{"compound": "AlBN2", "space_group": "P-4m2", "method": "PBEsol", "cell volume [Å³]": 32.25, "number of atoms in the cell": 4}
{"compound": "Pd2Cu2H", "space_group": "Cmce", "method": "r2SCAN", "volume of the conventional unit cell [Å³]": 222.0, "number of atoms in the cell": 20, "volume per atom [Å³]": 11.10}
{"compound": "Tl2AlF5", "space_group": "I4mm", "method": "rev-vdW-DF2", "volume of the conventional unit cell (Z = 2) [Å³]": 312.7, "volume per atom [Å³]": 19.55}
{"compound": "B3 magnesium telluride", "method": "r2SCAN", "unit cell volume (Z = 4) [Å³]": 270.2}
{"compound": "Fe5Pt", "space_group": "P-3m1", "method": "PBE", "volume of the conventional unit cell (6 atoms) [Å³]": 76.96}
{"compound": "Cu2Ga2SiGeSe8", "space_group": "C2", "method": "PBEsol", "unit cell volume [Å³]": 639.9, "number of atoms in the cell": 28, "volume per atom [Å³]": 22.85}
{"compound": "Ba2SbZnN", "space_group": "P4/mmm", "method": "HISS", "conventional cell volume [Å³]": 141.1, "number of formula units Z": 1, "volume per atom [Å³]": 28.22}
{"compound": "FeCo3", "space_group": "Pm-3m", "method": "r2SCAN", "conventional cell volume (Z = 1) [Å³]": 44.24, "volume per atom [Å³]": 11.06}
{"compound": "Li2BaBi2S2", "space_group": "R-3m", "method": "r²SCAN+rVV10", "unit-cell volume (hexagonal axes) [Å³]": 605.0, "number of formula units Z": 3}
{"compound": "K2TlCl3", "space_group": "Immm", "method": "MS0", "volume of the unit cell [Å³]": 386.3, "number of formula units Z": 2}
{"compound": "NiAl2ZrN4", "space_group": "P3m1", "method": "r2SCAN", "unit-cell volume (8 atoms) [Å³]": 89.12}
{"compound": "BaIrP", "space_group": "P213", "method": "PBE", "conventional cell volume (Z = 4) [Å³]": 278.2, "volume per atom [Å³]": 23.18}
{"compound": "Mg2AlTaO6", "space_group": "R3", "method": "PBE", "cell volume (hexagonal axes, 30 atoms) [Å³]": 310.2}
{"compound": "VTcI6", "space_group": "R3", "method": "r²SCAN+rVV10", "unit cell volume (hexagonal axes) [Å³]": 828.0, "number of formula units Z": 3}
{"compound": "Pb2GeF8", "space_group": "C2/m", "method": "r2SCAN", "unit cell volume [Å³]": 343.4, "number of formula units Z": 2, "volume per atom [Å³]": 15.61}
{"compound": "LiIn", "space_group": "Pm-3m", "method": "PBEsol", "unit cell volume [Å³]": 37.40, "number of formula units Z": 1, "volume per atom [Å³]": 18.70}
{"compound": "Zr3GeO8", "space_group": "C2/m", "method": "PBE", "unit-cell volume [Å³]": 293.6, "number of formula units Z": 2, "volume per atom [Å³]": 12.23}
{"compound": "HfZrO4", "space_group": "P-4m2", "method": "SevenNet-l3i5+D3(BJ) (machine-learned potential)", "unit cell volume (6 atoms) [Å³]": 67.61, "volume per atom [Å³]": 11.27}
{"compound": "ErAl2Si2", "space_group": "P-3m1", "method": "r2SCAN", "unit cell volume [Å³]": 97.95, "number of atoms in the cell": 5, "volume per atom [Å³]": 19.59}
{"compound": "CaSc2O4 (calcium scandate)", "space_group": "P2_1/m", "method": "r2SCAN", "unit cell volume [Å³]": 182.6, "number of atoms in the cell": 14}
{"compound": "FeRuPt2", "space_group": "P4/mmm", "method": "BEEF-vdW", "unit cell volume (Z = 1) [Å³]": 58.45, "volume per atom [Å³]": 14.61}
{"compound": "TiGa31Sb24As8", "space_group": "P1", "method": "r²SCAN+rVV10", "conventional cell volume [Å³]": 1725, "number of formula units Z": 1}
{"compound": "MgCd2S2Se", "space_group": "P3m1", "method": "PET-OMat-S (machine-learned potential)", "unit cell volume (6 atoms) [Å³]": 158.2}
{"compound": "2H-copper gallium oxide", "space_group": "P6_3/mmc", "method": "MACE-MPA-0 (machine-learned potential)", "cell volume V [Å³]": 91.81, "number of atoms in the cell": 8}